DFT results

FePO (No. 14) by mTASK (remark: another spin order may be lower) → total spin moment 1.00 μB/formula unit
ZnMgGd2 (No. 225) by DFT-r2SCAN → net magnetic moment 15.67 μB/formula unit
WHfTe (No. 129) by r2SCAN+rVV10 → magnetic moment 0.00 μB/formula unit
Ba2PbWO6 (C2/m) by DFT-r2SCAN → net moment per formula unit 0.00 μB
EuLaSb (No. 139) by r2SCAN+rVV10 → magnetic moment 8.60 μB/formula unit
AgGeF3 (P21/c) by r2SCAN+rVV10 → total spin moment 0.00 μB/formula unit
NiLaN3 (No. 12) by DFT-r2SCAN → total magnetic moment 0.00 μB per formula unit
SnIrFe6 (No. 12) by DFT-PBEsol (remark: another spin order may be lower) → magnetic moment 14.62 μB/formula unit
MoInN2 (No. 12) by r2SCAN+rVV10 → total spin moment per formula unit 0.00 μB
Mn9Ag2CuO16 (C222) by PBE+U (remark: another spin order may be lower) → total spin moment 33.99 μB per formula unit
VOI (P2/c) by DFT-HSE06 → total magnetic moment 0.00 μB/formula unit
Ag24PaO32P7 (No. 197) by r2SCANh → net moment per formula unit 0.00 μB